{"compound": "VTi2NaO6", "space_group": "Cmcm", "method": "r²SCAN+rVV10", "conventional cell volume (40 atoms) [Å³]": 478.4}